Crystal, Space group, System, Functional, Remark, Result
Ca2AlNO2, Cmc21, -, SevenNet-l3i5 (machine-learned potential), -, lowest zone-center optical phonon frequency (negative if imaginary) 112.0 1/cm
Ca3BBiO3, P6_3/mmc, fixed Ca3BSbO3 cell, DFT-PBEsol, -, "lowest zone-center optical phonon frequency (negative if imaginary) 56.61 1/cm; one-third of the trace of the high-frequency dielectric tensor 6.038; n_avg (long-wavelength limit, mean over directions) 2.457; double refraction (n_e − n_o) -0.161"
rhombohedral Bi2Se3, R-3m, under uniaxial strain of -4.5% in the [0001] direction, PET-OMAD-S+D3(BJ) (machine-learned potential), -, lowest zone-center optical phonon frequency (negative if imaginary) 46.50 1/cm
MnAlSn, I4mm, -, DFT-PBEsol, -, lowest zone-center optical phonon frequency (negative if imaginary) 176.4 1/cm
In5NAs3Sb, R3m, at 1 GPa, SevenNet-0 (machine-learned potential), -, lowest zone-center optical phonon frequency (negative if imaginary) 17.92 1/cm
half-Heusler ZrPdPb, F-43m, -, DFT (LDA), doubtful: the cell isn't fully relaxed, lowest zone-center optical phonon frequency (negative if imaginary) 153.3 1/cm
Ga3AlN2P2, P3m1, on the lattice of Ga3AlN2As2, PET-OMat-S (machine-learned potential), -, lowest zone-center optical phonon frequency (negative if imaginary) 65.78 1/cm
MgNi2Ga, P4/mmm, -, vdW-DF2, -, lowest zone-center optical phonon frequency (negative if imaginary) 133.3 1/cm